{"compound": "AgCu(BF4)2", "space_group": "P-3m1", "method": "HSE", "theoretical minimum direct band gap [eV]": 3.35, "theoretical Eg^SOC [eV]": 3.29}
{"compound": "ordered KI0.2Br0.8", "space_group": "I4/mmm", "method": "HSE", "theoretical minimum direct band gap [eV]": 5.13, "theoretical Eg^SOC [eV]": 4.79, "theoretical SOC-corrected minimum direct gap [eV]": 4.79}
{"compound": "Ba3SrTa2O9", "space_group": "P63/m", "method": "HSE", "theoretical minimum direct band gap [eV]": 5.75, "theoretical Eg^SOC [eV]": 5.67, "theoretical SOC-corrected minimum direct gap [eV]": 5.71}
{"compound": "K3Cm(PO4)2", "space_group": "P21/m", "method": "HSE", "theoretical minimum direct band gap [eV]": 6.77, "theoretical Eg^SOC [eV]": 5.98}
{"compound": "SrCrHO2", "space_group": "P4/mmm", "method": "HSE", "theoretical minimum direct band gap [eV]": 2.69}
{"compound": "VO2Cl", "space_group": "Pnma", "method": "HSE", "theoretical minimum direct band gap [eV]": 3.48}
{"compound": "Sn2Se3", "space_group": "Pnma", "method": "HSE", "theoretical minimum direct band gap [eV]": 1.25, "theoretical Eg^SOC [eV]": 0.98, "theoretical SOC-corrected minimum direct gap [eV]": 1.23}
{"compound": "Rb3Nd2TmTe6", "space_group": "C2/m", "method": "HSE", "remark": "4f levels left out", "theoretical minimum direct band gap [eV]": 2.51}
{"compound": "BaZnOS", "space_group": "P63mc", "method": "HSE", "theoretical minimum direct band gap [eV]": 3.62, "theoretical Eg^SOC [eV]": 3.59, "measured": "BaZnOS (orthorhombic): band gap = 3.9 eV"}
{"compound": "C12H8N2O4S", "space_group": "C2/c", "method": "HSE", "theoretical minimum direct band gap [eV]": 2.62, "theoretical Eg^SOC [eV]": 2.62}
{"compound": "C24H24O18Yb2", "space_group": "P-1", "method": "HSE", "theoretical minimum direct band gap [eV]": 3.79}
{"compound": "Na3In2Hf4N8F", "space_group": "P-3m1", "method": "HSE", "theoretical minimum direct band gap [eV]": 3.93, "volumetric mass density [g cm⁻³]": 8.37, "formation energy with respect to competing phases [meV/atom]": 85}